With HSE, we obtain for a (0001)-oriented surface of Cu2Mg2Sr3Sb4 (space group P-3m1) (terminated by Mg over Sb, from the bulk band edges) a surface ionization energy of 3.20 eV.
With r²SCAN, we obtain for a (110)-oriented surface of CdLi2SiO4 (space group Pmn21) (terminated by Cd over O, from the bulk band edges) a surface ionization energy of 5.84 eV.